crystal, space group, functional, result
intermetallic Cr2Rh3Ir3, "Pm, monoclinic", r²SCAN, states at the Fermi level per eV per atom of its element (Cr 3d) 1.06; states at the Fermi level per eV per atom of its element (Rh 4d) 0.79; states at the Fermi level per eV per atom of its element (Ir 5d) 0.75
intermetallic Sc2RhPt9, "P4/mmm, tetragonal", r²SCAN, states at the Fermi level per eV per atom of its element (Sc 3d) 0.22; states at the Fermi level per eV per atom of its element (Rh 4d) 1.70; states at the Fermi level per eV per atom of its element (Pt 5d) 0.83
Ag2AuGa2, C2/c, r²SCAN, states at the Fermi level per eV per atom of its element (Ag 4d) 0.057; states at the Fermi level per eV per atom of its element (Au 5d) 0.066; states at the Fermi level per eV per atom of its element (Ga 4s) 0.099; states at the Fermi level per eV per atom of its element (Ga 4p) 0.37
intermetallic FeCo3, "Pm-3m, cubic", r²SCAN, states at the Fermi level per eV per atom of its element (Fe 3d) 0.35; states at the Fermi level per eV per atom of its element (Co 3d) 0.47
ZrSiSe, "P4/nmm, tetragonal", r²SCAN, states at the Fermi level per eV per atom of its element (Zr 4d) 0.15; states at the Fermi level per eV per atom of its element (Si 3p) 0.046; states at the Fermi level per eV per atom of its element (Se 4p) 0.033
intermetallic Sr8Ca2La, "C2/m, monoclinic", r²SCAN, states at the Fermi level per eV per atom of its element (Sr 4d) 0.70; states at the Fermi level per eV per atom of its element (Ca 3d) 0.56; states at the Fermi level per eV per atom of its element (La 5d) 1.25; states at the Fermi level per eV per atom of its element (La 4f) 0.055
cobalt palladium platinum germanide (Co2PdPtGe2), "P4mm, tetragonal", r²SCAN, states at the Fermi level per eV per atom of its element (Co 3d) 0.43; states at the Fermi level per eV per atom of its element (Pd 4d) 0.17; states at the Fermi level per eV per atom of its element (Pt 5d) 0.15; states at the Fermi level per eV per atom of its element (Ge 4s) 0.050; states at the Fermi level per eV per atom of its element (Ge 4p) 0.10
Ca2NiAs2, C2/m, r²SCAN, states at the Fermi level per eV per atom of its element (Ca 3d) 0.19; states at the Fermi level per eV per atom of its element (Ni 3d) 0.87; states at the Fermi level per eV per atom of its element (As 4s) 0.010; states at the Fermi level per eV per atom of its element (As 4p) 0.40
zirconium gold boride (ZrAuB), "Cmcm, orthorhombic", r²SCAN, states at the Fermi level per eV per atom of its element (Zr 4d) 0.50; states at the Fermi level per eV per atom of its element (Au 5d) 0.060; states at the Fermi level per eV per atom of its element (B 2p) 0.075
intermetallic CaScPt2Ga, "I-4m2, tetragonal", r²SCAN, states at the Fermi level per eV per atom of its element (Ca 3d) 0.34; states at the Fermi level per eV per atom of its element (Sc 3d) 0.60; states at the Fermi level per eV per atom of its element (Pt 5d) 0.18; states at the Fermi level per eV per atom of its element (Ga 4s) 0.048; states at the Fermi level per eV per atom of its element (Ga 4p) 0.54
intermetallic Zr4CoZn3, "P4/mmm, tetragonal", r²SCAN, states at the Fermi level per eV per atom of its element (Zr 4d) 0.73; states at the Fermi level per eV per atom of its element (Co 3d) 0.23; states at the Fermi level per eV per atom of its element (Zn 3d) 0.009
Sr3GaAlSn2, Imm2, r²SCAN, states at the Fermi level per eV per atom of its element (Sr 4d) 0.34; states at the Fermi level per eV per atom of its element (Ga 4s) 0.044; states at the Fermi level per eV per atom of its element (Ga 4p) 0.22; states at the Fermi level per eV per atom of its element (Al 3p) 0.21; states at the Fermi level per eV per atom of its element (Sn 5s) 0.003; states at the Fermi level per eV per atom of its element (Sn 5p) 0.15